Simulation summary

Within r2SCAN meta-GGA, monoclinic AuPt2S4 [No. 10] (300 K) is found to have a median free path (heat carriers) of 8.9 nm, a median speed (heat carriers) of 1.4 km/s and a median lifetime (heat carriers) of 6.7 ps. orthorhombic In2BaTe4 [No. 66] (600 K) was studied in r²SCAN+rVV10, where its median free path (heat carriers) equals 15 nm, its median speed (heat carriers) equals 1.4 km/s and its median lifetime (heat carriers) equals 10 ps. monoclinic MnSnP2O8 [No. 11] (600 K) was studied in r²SCAN+U, where its median free path (heat carriers) equals 19 nm, its median speed (heat carriers) equals 2.8 km/s and its median lifetime (heat carriers) equals 6.4 ps. Cu2MgF6 [Pnnm] (at 300 K) was studied in r2SCAN meta-GGA, where its median free path (heat carriers) equals 22 nm, its median speed (heat carriers) equals 2.5 km/s and its median lifetime (heat carriers) equals 7.4 ps.